V3Re3OsSi [R-3m] was studied in GGA-PBEsol, where its unit cell volume (hexagonal axes, Z = 3) equals 319.7 Å³.